DFT results

Task: estimate the rMS-RPBEl result for TmMn2Ge2 (I4/mmm) (remark: other calculations of this phase find no net moment).
Answer: magnetic moment 5.91 μB per formula unit

Q: What does LDA give for Bi2MnCr (Pnnm, No. 58) (remark: another spin order may be lower)?
A: The magnetic moment per formula unit is 5.79 μB.

Task: estimate the PBEsol result for GaTiRh2 (P4/mmm, No. 123).
Answer: total spin moment 0.00 μB/formula unit

Task: estimate the r2SCAN result for BiCo2Ti8 (C2/m, No. 12).
Answer: magnetic moment 0.00 μB per formula unit

Q: What does r2SCAN give for TiRu5Ga4 (P4/mmm)?
A: The net moment is 0.49 μB/formula unit.

Task: estimate the r2SCAN result for SnGe3O8 (P-421m, No. 113).
Answer: total magnetic moment 0.00 μB/formula unit

Task: estimate the r2SCAN+rVV10 result for Ca3Pu2Pb3 (P63/mcm).
Answer: magnetic moment 10.57 μB/formula unit

Q: What does r2SCAN give for NpSbTe (P4/nmm, No. 129) (remark: other calculations of this phase find no net moment)?
A: The total spin moment is 3.96 μB/formula unit.

Task: estimate the HSE06 result for MnCa2Br6 (C2/m, No. 12) (remark: other calculations of this phase find no net moment).
Answer: total spin moment 5.00 μB/formula unit

Task: estimate the r2SCAN+rVV10 result for 2H-NbS2.
Answer: net moment m per formula unit 0.00 μ_B

Q: What does r2SCAN give for FeNi2Cs5O6 (I-42d, No. 122) (remark: another spin order may be lower)?
A: The net magnetic moment is 1.01 μB per formula unit.

Task: estimate the r2SCAN result for LiCs7Si8 (Pa-3, No. 205).
Answer: magnetic moment 0.00 μB/formula unit

Task: estimate the PBE result for V4TiHf (F-43m, No. 216).
Answer: total spin moment 0.00 μB/formula unit

Task: estimate the HSE06+D3 result for Bi2SrO6 (P-31m, No. 162).
Answer: magnetic moment 0.00 μB per formula unit

Task: estimate the r2SCANh result for CrNa4F6 (P4/mmm, No. 123).
Answer: magnetic moment 0.00 μB per formula unit

Q: What does HSE06 give for Pd5Fe4 (I4/mmm, No. 139)?
A: The magnetic moment is 15.06 μB per formula unit.